| compound | space group | functional | result |
|---|---|---|---|
| SrLa<sub>3</sub>Mn<sub>3</sub>CrO<sub>12</sub> | R3, #146 | r2SCAN+U | rms displacement at 298 K (Cr, c) 0.055 Å; rms displacement at 298 K (Cr, perpendicular to c) 0.054 Å; rms displacement at 298 K (O, c) 0.097 Å; rms displacement at 298 K (O, perpendicular to c) 0.087 Å |
| Rb<sub>2</sub>Hg(SeO<sub>3</sub>)<sub>2</sub> | R-3m, #166 | r2SCAN | rms displacement at 298 K (Rb, c) 0.136 Å; rms displacement at 298 K (Rb, perpendicular to c) 0.147 Å; rms displacement at 298 K (Hg, c) 0.128 Å; rms displacement at 298 K (Hg, perpendicular to c) 0.119 Å; rms displacement at 298 K (Se, c) 0.120 Å; rms displacement at 298 K (Se, perpendicular to c) 0.117 Å |